When Li_Sr in SrCuSb (strontium copper antimonide) [P6_3/mmc] (in the growth regime where the defect forms most readily) is calculated with r2SCAN+rVV10 with HSE06 band edges, the formation energy for E_F in the middle of the band gap is 0.13 eV.
We ran r2SCAN+rVV10 with HSE06 band edges on Li_Zn in ordered Cd0.5Zn0.5Se [Cm] (2a position (0.75, 0, 0.24), optimal growth conditions for forming this defect) and found that its formation energy for E_F in the middle of the band gap is 0.19 eV.
When S_Se in ZnMg2Se2S [Cmc2_1] (in the growth regime where the defect forms most readily) is calculated with r2SCAN with HSE06 band edges, the formation energy for E_F in the middle of the band gap is 0.13 eV.
We ran r2SCAN with HSE06 band edges on Vac_O in K4B10O19H4 [C2/c] (8f site at (0.02, 0.21, 0.63), most favorable growth conditions for the defect) (remark: further charges may be stable) and found that its formation energy for E_F in the middle of the band gap is 3.43 eV.